## Li5NI2 (Immm)
r2SCAN results
computed least direct gap slope with log volume: 1.61 eV
hydrostatic bulk modulus: 24.0 GPa